First-principles data

the europium bismuth oxide Eu₄Bi₂O in I4/mmm, tetragonal was studied in r2SCAN+rVV10, where its imaginary part of the interband dielectric function at 3 eV equals 10 and its imaginary part of the interband dielectric function at 5 eV equals 8.1.

Within r²SCAN, AlZnMgCuS₄ in I-4, tetragonal is found to have a harmonic mean of the directional hole effective masses of 1.130 m0, an ω_max(Γ) of the simulation cell of 428.1 1/cm and an enthalpy of mixing ΔH_mix from the I-42m end members CuZn₂AlS₄ and CuMg₂AlS₄ of 1.487 meV atom⁻¹.

Within r²SCAN, D019 InTi₃ in P6₃/mmc, hexagonal is found to have a principal component of the electric field gradient at the titanium site of -2.00 ×10²¹ V/m², an EFG asymmetry (Ti) of 0.13, a magnitude of the Ti quadrupole coupling constant of 11.9 MHz, a highest nuclear quadrupole resonance frequency of titanium of 2.55 MHz, a principal component of the electric field gradient at the indium site of 1.32 ×10²¹ V/m² and an EFG asymmetry (In) of 0.00.

the tin titanium telluride SnTi₂Te₆ in C2/m, monoclinic was studied in rVV10, where its lowest optical-branch frequency at the BZ center (negative for an imaginary mode) equals 36.81 1/cm.

Within HSE, the silver manganese chromium chloride AgMnCrCl₆ in P-31c, trigonal is found to have a largest magnitude of the magnetisation integrated over one Mn-centred atomic sphere of 4.50 Bohr magnetons and a largest magnitude of the magnetisation integrated over one Cr-centred atomic sphere of 2.79 Bohr magnetons.

Ag3Cr(NH3)6(CN)6·2H2O in P-1 was studied in r2SCAN+rVV10, where its effective electron mass at 19° to the [01−1] direction equals 3.1 m0, its effective electron mass at 22° to the [111] direction equals 4.0 m0 and its electron effective mass m* along a direction tilted 19° from the reciprocal axis a* equals 12 m0.

CrInSbF₆ in P1, triclinic was studied in HSE, where its largest magnitude of the magnetisation integrated over one Cr-centred atomic sphere equals 3.02 Bohr magnetons.

Within GGA-PBEsol, UO3 in P212121 is found to have an E_f of -3.00 eV/atom. When UO3 (orthorhombic) is measured, the formation enthalpy is -1263.6 kJ/mol.

the Fm-3m strontium selenide (100)/Aea2 Si₂CN₄(100) heterointerface was studied in r2SCAN+rVV10 with HSE06 band edges, where its valence-band offset (film minus the substrate) equals 0.825 eV and its conduction-band offset (film minus the substrate) equals -2.00 eV.

Within r2SCAN+rVV10, CsHg2PuBr8 in P-1 is found to have a minimum mercury–bromine bond distance d_min of 2.54 Å, a minimum plutonium–bromine bond distance d_min of 2.85 Å and a minimum cesium–bromine bond distance d_min of 3.62 Å.

Al3P2Bi in P-4m2 was studied in PET-MAD-S 1.6 (machine-learned potential), where its E_f equals -0.41 eV/atom.

Within GGA-PBEsol, Ti2ZnGe3 in Amm2 (-1% biaxial strain in the (100) plane) is found to have a lowest optical-branch frequency at the BZ center (negative for an imaginary mode) of 95.93 1/cm.

Within r²SCAN, LaCr2Si2C in P4/mmm (remark: doubtful: a missing or small moment may come from starting with too little spin, or none) is found to have a density of states N(E) averaged over approximately EF ± 0.4 eV of 0.638 states/eV per atom.

Within r²SCAN, intermetallic Pd₂Pt₈Ga in C2/m, monoclinic is found to have an unscreened Drude plasma frequency ħω_p of 3.65 eV, a minimum unscreened plasma energy over polarizations of 3.32 eV, a LSPR quality factor −ε′/ε″ (λ = 633 nm) of 0.73, a solar absorptivity of the opaque material of 25 %, a luminous transmittance of a 10 nm thick film of 17 % and a width of the energy range where the principal components of Re ε differ in sign of 0.00 eV.

Cr2Te2IBr in Pmm2 was studied in HSE, where its computed band gap equals 0.00 eV.

the lead bismuth telluride Pb₃Bi₂Te₆ in Fddd, orthorhombic was studied in r2SCAN+rVV10, where its atomic volume equals 35.0 A^3/atom.

Ba3V4O13 in C2/c was studied in r²SCAN, where its formation energy relative to the convex hull equals 2 meV atom⁻¹, its energy of cohesion equals 6.04 eV/atom and its theoretical density equals 4.05 g cm⁻³.

thulium chromite (TmCrO₃) in Pnma, orthorhombic was studied in r2SCAN+U, where its Néel temperature excluding 4f moments equals 55 K, its MFA critical temperature neglecting the 4f magnetic moments equals 79 K, its θCW without 4f moments equals -82 K, its total magnon bandwidth W_mag equals 15 meV, its maximum magnon velocity v_max equals 5.1 km s⁻¹ and its lowest magnon velocity equals 3.6 km s⁻¹.

Within r²SCAN, Ti2NbP2 in P4/mbm is found to have an imaginary part of the interband dielectric function at 3 eV of 15 and an imaginary part of the interband dielectric function at 5 eV of 11.

K₂VO₈P₂ in P2₁2₁2₁, orthorhombic was studied in r2SCAN+U, where its computed band gap equals 2.67 eV.

Within r²SCAN, intermetallic RhCuZnGa in Pmmm, orthorhombic is found to have a Fermi-level density of states of 0.51 per eV per atom.

SbBrO2F6 in P2/c was studied in r2SCAN+rVV10, where its effective mass of holes at 2° to the a-axis equals 5.7 m0 and its hole effective mass along b equals 14 m0.

CB electrons in PdHgP₂O₇ in C2/c, monoclinic was studied in HSE06 + SOC, where its S (600 K, doping 1e+18 cm⁻³) equals -699 μV/K, its S (600 K, doping 1e+19 cm⁻³) equals -501 μV/K, its S (600 K, doping 1e+20 cm⁻³) equals -305 μV/K and its S (600 K, doping 1e+21 cm⁻³) equals -122 μV/K.

Within r²SCAN, the francium potassium zinc fluoride Fr₂KZnF₆ in Fm-3m, cubic is found to have an atomic volume of 18.9 A^3/atom.